DFT results

We ran r2SCAN on Ni3Zn2Sb (No. 164) and found that its theoretical bandgap energy is 0.00 eV.
We ran HSE06 on AlSiTe (No. 166) and found that its theoretical bandgap energy is 1.66 eV.
When Tl2HSBr (No. 11) (-2% uniaxial strain along [100]) is calculated with HSE06, the theoretical bandgap energy is 2.41 eV.
We ran r2SCAN on ZrHf3C4 (No. 47) and found that its theoretical bandgap energy is 0.00 eV.
We ran r2SCAN+rVV10 on Cd4MnTeSe4 (No. 82) and found that its theoretical bandgap energy is 0.89 eV.
We ran SCAN0 on Pb3MgS4 (No. 123) (+2% biaxial strain in the (001) plane) and found that its theoretical bandgap energy is 1.77 eV.
When K2Ag2GeS4 (No. 70) is calculated with HSE06, the theoretical bandgap energy is 2.80 eV.
We ran GLLB-SC on Y2O2Se (P-3m1) (-3% uniaxial strain along [11-20], other dimensions held) and found that its theoretical bandgap energy is 4.02 eV.